{"compound": "Al₄Ga₃Sr₂Zn", "space_group": "P4̄m2", "method": "r2SCAN", "DOS at the Fermi level [per eV per atom]": 0.22}
{"compound": "As₄Ni₃Ti₂", "space_group": "P2₁/m", "method": "r2SCAN+rVV10", "atomic volume [A^3/atom]": 14.7}
{"compound": "YTiGe", "space_group": "P4/nmm", "method": "r2SCAN", "bare plasma frequency ωpl [eV]": 2.81, "√⟨v_F²⟩ [×10⁵ m/s]": 4.18, "interconnect figure of merit ρλ [×10⁻¹⁶ Ω m²]": 26.9, "lowest plasma frequency ωp [eV]": 1.73, "largest principal value of ωp [eV]": 3.22, "ρ0λ along the best axis [×10⁻¹⁶ Ω m²]": 20.8}
{"compound": "Sc3RhIn2AlGe2", "space_group": "Amm2", "method": "r2SCAN", "remark": "metallic, and in good metals electrons carry most of the heat", "ratio of bulk to shear moduli (K/G)": 1.60, "longitudinal acoustic velocity [km/s]": 5.48, "S-wave velocity VS [km/s]": 3.20, "mean acoustic wave velocity [km/s]": 3.55, "θ_Debye [K]": 396, "amorphous limit of the lattice thermal conductivity [W/m·K]": 0.93}
{"compound": "trigonal Ta₂C (011̄1) on orthorhombic SrHfO₃ (010)", "method": "r2SCAN+rVV10", "shortest interfacial contact distance [angstrom]": 2.03, "interface dipole potential step ΔV [eV]": 1.81}
{"compound": "perovskite GaLuO₃", "method": "r2SCAN", "computed minimum direct band gap [eV]": 4.71}
{"compound": "α-CaAlF5", "space_group": "C2/c", "method": "r2SCAN", "E_above_hull [meV/atom]": 5, "atomisation energy per atom [eV per atom]": 5.46, "density ρ [g cm⁻³]": 2.94}
{"compound": "C₁₀H₃₂CoN₆O₁₆S₂", "space_group": "P1̄", "method": "r2SCAN+U+rVV10 shifted to the HSE06 gap", "n(0)": 1.62, "high-frequency relative permittivity": 2.63, "real part of the complex refractive index at 589 nm": 1.65, "Δn(λ → ∞)": 0.205, "optical anisotropy Δn (589 nm)": 0.224, "Abbe number": 33}
{"compound": "quartz (O₂Si)", "space_group": "P3₂21", "system": "pair made of a vacant Si site and a Li interstitial defect", "method": "r2SCAN", "remark": "the host may rearrange around v_Si–Li_i(+1)", "binding energy Eb ((Va(Si)–Liᵢ)[+] from Va(Si)[0] + Liᵢ[+], > 0 is attractive) [eV]": 0.12}
{"compound": "AgSr₂Zn₃", "space_group": "Cm", "method": "r2SCAN", "width of the energy range where the principal components of Re ε differ in sign [eV]": 0.00, "mean imaginary dielectric constant ε₂ due to interband transitions at wavelengths of 800 to 2500 nm": 41}
{"compound": "Ag₂HgI₄", "space_group": "P4̄2m", "system": "substitutional Na on the Hg site", "method": "HSE06", "remark": "further charges may be stable", "ε(0/-) − Ev [eV]": 0.19, "Ec − ε(0/-) [eV]": 1.84}
{"compound": "CaHfSe₃", "space_group": "P6₃/mmc", "method": "r2SCAN+rVV10", "DOS at the Fermi level [per eV per atom]": 0.047}
{"compound": "PdY₂Zn", "space_group": "P2₁/m", "method": "r2SCAN", "bare plasma frequency ωpl [eV]": 3.17, "√⟨v_F²⟩ [×10⁵ m/s]": 3.34, "interconnect figure of merit ρλ [×10⁻¹⁶ Ω m²]": 17.8, "lowest plasma frequency ωp [eV]": 2.66, "largest principal value of ωp [eV]": 3.47, "ρ0λ along the best axis [×10⁻¹⁶ Ω m²]": 14.7}
{"compound": "a-Ti₀.₃₃₃₃O₀.₆₆₆₇", "system": "substitutional In on the Ti site, average over sites", "method": "HSE06", "remark": "this method failed its lab check; a learned potential made the glass; the carrier often lies away from the defect", "ε(-/2-) − Ev [eV]": 3.60, "Ec − ε(-/2-) [eV]": 0.64, "ε(2-/3-) − Ev [eV]": 3.80, "Ec − ε(2-/3-) [eV]": 0.44, "ε(-/3-) − Ev [eV]": 3.70, "Ec − ε(-/3-) [eV]": 0.54}
{"compound": "Ca(SCN)2·4H2O", "space_group": "P3221", "method": "r2SCAN+rVV10", "bulk modulus B0 [GPa]": 24}
{"compound": "a-Si₀.₆₂Ca₀.₂₂Al₀.₁₆OxNy (N/(N+O) = 0.59)", "method": "r2SCAN with HSE06's shift", "remark": "a learned potential made the glass", "computed Tauc band gap [eV]": 4.966, "RI at 633 nm": 1.863}
{"compound": "AlC₂Cr₃", "space_group": "P6₃/mmc", "method": "r2SCAN", "computed energy band gap [eV]": 0.00}
{"compound": "AuBa₂LuO₆", "space_group": "Fm3̄m", "method": "r2SCAN", "E_above_hull [meV/atom]": 0.0, "atomisation energy per atom [eV per atom]": 5.21, "density ρ [g cm⁻³]": 8.56, "formation energy E_f calculated with spin–orbit coupling (SOC) [eV per atom]": -2.346}
{"compound": "ordered Hf₀.₇₅Ti₀.₂₅N", "space_group": "Cmmm", "system": "neutral vacant N site (next to 4 Hf and 2 Ti), 32-atom supercell, referenced to the pure elements", "method": "PBEsol", "remark": "doubtful", "defect formation enthalpy ΔHf [eV]": 3.23}
{"compound": "AsSr", "space_group": "P6̄2m", "method": "r2SCAN+rVV10 and r2SCAN", "maximum e33 over all directions [C/m²]": 0.06, "max. longitudinal piezo coefficient d [pC/N]": 1.3, "maximum shear piezoelectric response d_shear [pC/N]": 2.7, "magnitude of the hydrostatic piezoelectric coefficient dh [pC/N]": 0.0, "piezoelectric voltage constant g33 maximized over crystal orientation [mV m/N]": 16.0, "max. coupling kt² [%]": 0.1}
{"compound": "Cu₂Ga₃Mg₂", "space_group": "C2/m", "method": "r2SCAN", "imaginary dielectric function ε2 (interband only) at 0.5 eV": 47, "imaginary dielectric function ε2 (interband only) at 0.75 eV": 57, "imaginary dielectric function ε2 (interband only) at 1 eV": 44, "imaginary dielectric function ε2 (interband only) at 1.25 eV": 33, "imaginary dielectric function ε2 (interband only) at 1.5 eV": 27, "imaginary dielectric function ε2 (interband only) at 2 eV": 27}
{"compound": "amorphous Al32Ta7Te61 oxide", "method": "r2SCAN+rVV10", "remark": "a learned potential made the glass", "harmonic phonon specific heat at 500 K [J/(g K)]": 0.489, "harmonic phonon specific heat at 600 K [J/(g K)]": 0.507}
{"compound": "C₁₃H₁₂BrN₃O₄", "space_group": "Cc", "method": "r2SCAN+rVV10", "minimum C–H interatomic distance [angstrom]": 1.08, "minimum C–O interatomic distance [angstrom]": 1.21, "minimum O–N interatomic distance [angstrom]": 1.23, "minimum C–N interatomic distance [angstrom]": 1.34, "nearest-neighbour C–C distance [angstrom]": 1.38, "minimum C–Br interatomic distance [angstrom]": 1.90}
{"compound": "Hf₃OZn", "space_group": "Cmcm", "method": "r2SCAN", "C_abs/V of a small sphere in water (400–700 nm) [μm²/μm³]": 16, "C_abs/V of a small sphere in water (700–1350 nm) [μm²/μm³]": 6.5}
{"compound": "a-Si₀.₄N₀.₄O₀.₂", "system": "substitutional Nb on the Si site, site-averaged value, EF = Ev, elemental references Nb (bcc, A2) and Si", "method": "r2SCAN", "remark": "the same calculation in HSE06 failed its lab check in oxides; a learned potential made the glass", "formation energy of the +1 charge state [eV]": 0.29, "formation energy of the 0 charge state [eV]": 1.65, "formation energy of the -1 charge state [eV]": 3.93}
{"compound": "Li2CuAs", "space_group": "P63/mmc", "system": "electrons", "method": "HSE06 with spin–orbit coupling", "absolute Seebeck coefficient S(T = 900 K) at doping level N = 1e+18 cm⁻³ [μV/K]": 45, "absolute Seebeck coefficient S(T = 900 K) at doping level N = 1e+19 cm⁻³ [μV/K]": 44, "absolute Seebeck coefficient S(T = 900 K) at doping level N = 1e+20 cm⁻³ [μV/K]": 30, "absolute Seebeck coefficient S(T = 900 K) at doping level N = 1e+21 cm⁻³ [μV/K]": -36}
{"compound": "AsCd₂Sb₃Sn₂", "space_group": "C2", "system": "S interstitial defect", "method": "the study of a defect (r2SCAN+rVV10, against HSE06's band edges)", "ΔHf of the defect at EF = E_VBM + Eg/2 in its most favorable growth limit [eV]": 2.03, "ΔEf of the interstitial (EF at mid-gap, μ of the pure element) [eV]": 0.65}
{"compound": "C₁₀H₁₀Br₄N₂Pt", "space_group": "C2/m", "method": "rVV10", "average nearest-neighbor distance at the 5-coordinate Br site [angstrom]": 2.772}
{"compound": "AlBW MAB phase (110)", "system": "B-terminated, with B beneath", "method": "r2SCAN", "work function φ [eV]": 4.75}
{"compound": "AgCl₆Mo", "space_group": "P1̄", "method": "r2SCAN+U+rVV10", "magnetic moment per atom [μ_B/atom]": 0.00}
{"compound": "Ge₃Ni₄PY₂", "space_group": "P4mm", "method": "r2SCAN", "imaginary dielectric function ε2 (interband only) at 3 eV": 11, "imaginary dielectric function ε2 (interband only) at 5 eV": 9.0}
{"compound": "As₂Co₂Y", "space_group": "I4/mmm", "method": "r2SCAN", "magnetic moment per atom [μ_B/atom]": 0.35}